When Sr$_{7}$CdGa$_{16}$Te$_{16}$Se$_{16}$ (P2) (element: Cd) is calculated with a learned potential, harmonic, on a structure that the potential relaxed and DFT didn't, the lowest Γ-point optical phonon frequency from a machine-learned potential (negative if imaginary) is 33 cm-1, the highest Γ-point phonon frequency without LO-TO splitting (machine-learning potential) is 280 cm-1, the lowest phonon frequency at cell-doubling wavevectors from a machine-learning potential (negative if imaginary) is 20 cm-1, the most negative phonon frequency (MLIP, 0 if no imaginary modes) is 0 cm-1, the highest phonon frequency from a machine-learned interatomic potential is 280 cm-1 and the average vibrational frequency calculated with a machine-learned force field is 133 cm-1. We ran a learned potential, harmonic, on a structure that the potential relaxed and DFT didn't on TiMo$_{2}$Te$_{6}$ (C2/m) and found that its lowest Γ-point optical phonon frequency from a machine-learned potential (negative if imaginary) is -58 cm-1, its highest Γ-point phonon frequency without LO-TO splitting (machine-learning potential) is 276 cm-1, its lowest phonon frequency at cell-doubling wavevectors from a machine-learning potential (negative if imaginary) is -59 cm-1, its most negative phonon frequency (MLIP, 0 if no imaginary modes) is -59 cm-1 and its highest phonon frequency from a machine-learned interatomic potential is 277 cm-1. We ran PET-MAD, harmonic, on a structure that the potential relaxed and DFT didn't on RhZrTe4 (Pmn21) and found that its lowest Γ-point optical phonon frequency from a machine-learned potential (negative if imaginary) is 16 cm-1, its highest Γ-point phonon frequency without LO-TO splitting (machine-learning potential) is 221 cm-1, its lowest phonon frequency at cell-doubling wavevectors from a machine-learning potential (negative if imaginary) is 11 cm-1, its most negative phonon frequency (MLIP, 0 if no imaginary modes) is 0 cm-1, its highest phonon frequency from a machine-learned interatomic potential is 224 cm-1 and its average vibrational frequency calculated with a machine-learned force field is 125 cm-1. When ZnO$_{3}$H$_{4}$ (R3) is calculated with a learned potential, harmonic, on a structure that the potential relaxed and DFT didn't, the lowest Γ-point optical phonon frequency from a machine-learned potential (negative if imaginary) is -82 cm-1, the highest Γ-point phonon frequency without LO-TO splitting (machine-learning potential) is 3719 cm-1, the lowest phonon frequency at cell-doubling wavevectors from a machine-learning potential (negative if imaginary) is -79 cm-1, the most negative phonon frequency (MLIP, 0 if no imaginary modes) is -90 cm-1 and the highest phonon frequency from a machine-learned interatomic potential is 3730 cm-1. When L12 Pt3Pb (Pm-3m) is calculated with a learned potential, harmonic, on a structure that the potential relaxed and DFT didn't, the lowest Γ-point optical phonon frequency from a machine-learned potential (negative if imaginary) is 90 cm-1, the highest Γ-point phonon frequency without LO-TO splitting (machine-learning potential) is 163 cm-1, the lowest phonon frequency at cell-doubling wavevectors from a machine-learning potential (negative if imaginary) is 46 cm-1, the most negative phonon frequency (MLIP, 0 if no imaginary modes) is 0 cm-1, the highest phonon frequency from a machine-learned interatomic potential is 167 cm-1 and the average vibrational frequency calculated with a machine-learned force field is 100 cm-1. When Bi$_{2}$CuInO$_{6}$ (P-1) is calculated with PET-MAD, harmonic, on a structure that the potential relaxed and DFT didn't, the lowest Γ-point optical phonon frequency from a machine-learned potential (negative if imaginary) is 68 cm-1, the highest Γ-point phonon frequency without LO-TO splitting (machine-learning potential) is 610 cm-1, the lowest phonon frequency at cell-doubling wavevectors from a machine-learning potential (negative if imaginary) is 43 cm-1, the most negative phonon frequency (MLIP, 0 if no imaginary modes) is 0 cm-1, the highest phonon frequency from a machine-learned interatomic potential is 634 cm-1 and the average vibrational frequency calculated with a machine-learned force field is 284 cm-1.